DFT results

Q: What does DFT-r2SCAN give for Cr2FeAl in F-43m?
A: The CBM effective mass is 1.50 m_0.

Task: estimate the DFT (LDA) result for an ultrathin sheet of Ge2Bi2Se5.
Answer: CBM effective mass 0.11 m_0

Q: What does r2SCAN+U give for Li2Mn3TeO8 in C2/c, #15?
A: The CBM effective mass is 5.80 m_0.

Q: What does DFT-r2SCAN give for BaCuAmO2(BO3) in P4bm, #100?
A: The CBM effective mass is 1.60 m_0.

Q: What does r2SCAN+rVV10 give for C2HAg2ClN2S2 in P21/c?
A: The CBM effective mass is 6.80 m_0.

Task: estimate the DFT-r2SCAN result for Sn3B4O9 in P2_1/c, #14.
Answer: CBM effective mass 1.40 m_0

Q: What does DFT-r2SCAN give for LaCeCu2O2Te2 in P4mm, #99?
A: The CBM effective mass is 12.00 m_0.

Q: What does r2SCAN+D3(BJ)-ATM give for CdHg2Zn2Te5 in R3m, #160?
A: The CBM effective mass is 0.04 m_0.

Q: What does r2SCAN+U give for CrSnF4 in I4_1md, #109?
A: The CBM effective mass is 3.10 m_0.

Task: estimate the sX-LDA result for Mg2Al3InTe8 in Pm, #6.
Answer: CBM effective mass 0.19 m_0

Task: estimate the MGGAC result for RbBaSb in F-43m.
Answer: CBM effective mass 1.07 m_0

Q: What does r2SCAN+U give for Li2CrO2 in Immm, #71?
A: The CBM effective mass is 1.40 m_0.

Task: estimate the DFT-r2SCAN result for Na3CaMg3AlF14 in R-3m.
Answer: CBM effective mass 0.57 m_0

Q: What does DFT-r2SCAN give for scheelite-type LuVO4 in I4_1/a, #88 (-2.4% (110) biaxial strain)?
A: The CBM effective mass is 2.47 m_0.

Q: What does r2SCAN+U+rVV10 give for NaMn5Cl12 in C2/m, #12?
A: The CBM effective mass is 5.50 m_0.

Q: What does DFT-r2SCAN give for delafossite LaCuO2 (+0.8% (10-10) biaxial strain)?
A: The CBM effective mass is 0.76 m_0.

Task: estimate the DFT-r2SCAN result for Tl2CuAsO4 in P21/c.
Answer: CBM effective mass 0.77 m_0

Task: estimate the r2SCAN+U result for RbNa2MoF6 in Pnnm, #58.
Answer: CBM effective mass 0.61 m_0

Task: estimate the r2SCAN+rVV10 result for BiSnSe in P3m1, #156.
Answer: CBM effective mass 0.16 m_0

Q: What does DFT-r2SCAN give for Ba3Cu3Sc3InO12 in I222, #23?
A: The CBM effective mass is 3.70 m_0.

Task: estimate the DFT-r2SCAN result for BiZnO2F in P4mm, #99.
Answer: CBM effective mass 0.40 m_0

Q: What does DFT-r2SCAN give for HfZrPt2AlBi in I-4, #82 (+2% [001] uniaxial strain, lateral dimensions fixed)?
A: The CBM effective mass is 0.69 m_0.

Q: What does DFT-r2SCAN give for Cu2CrSiS4 in I-42m?
A: The CBM effective mass is 1.20 m_0.

Q: What does r2SCAN+U+rVV10 give for Fr2MnCl6 in Fm-3m, #225?
A: The CBM effective mass is 2.00 m_0.

Q: What does DFT-r2SCAN give for La2PdZnO6 in R-3, #148?
A: The CBM effective mass is 1.48 m_0.

Task: estimate the r2SCAN+rVV10 result for Ba2BS6 in P2_1/c, #14.
Answer: CBM effective mass 4.50 m_0

Q: What does r2SCAN+rVV10 give for Cd3(CO3)(SeO3)(OH)2 in Pnma, #62?
A: The CBM effective mass is 0.88 m_0.

Task: estimate the r2SCAN+rVV10 result for C6O3N6 in P6_3/m, #176.
Answer: CBM effective mass 3.10 m_0

Task: estimate the DFT-PBEsol result for ScSn3C3N in Pm.
Answer: CBM effective mass 0.20 m_0

Task: estimate the DFT-r2SCAN result for LiSc2BiO6 in R3, #146 (-2.25% (0001) biaxial strain) (remark: doubtful).
Answer: CBM effective mass 0.79 m_0

Q: What does r2SCAN+rVV10 give for CsTlGeBr2Cl2 in I4mm, #107?
A: The CBM effective mass is 0.34 m_0.

Task: estimate the r2SCAN+rVV10 result for Rb3K3Se4S2 in P-62m, #189.
Answer: CBM effective mass 0.41 m_0